First-principles data

With DFT (r2SCAN), we obtain for Ti4AuGeN2 (P-6m2) a unit-cell volume (8 atoms) of 104.2 Å³.
With DFT (r2SCAN), we obtain for Y₅N₆ (I4/mmm, tetragonal) a unit-cell volume of 311.7 Å³ and a number of atoms in the cell of 22.